Calculations on Na₂MgMoO₄ (space group P2/m) with HSE06 yield a calculated minimum direct band gap of 1.59 eV. Calculations on K2PuF6 (space group Immm) with r2SCAN yield an energy above the convex hull of 0.0 meV per atom, a cohesive energy of the solid of 4.74 eV/atom, a ρ of 4.79 g/cc and a DFT+SOC formation energy of -3.607 eV/atom.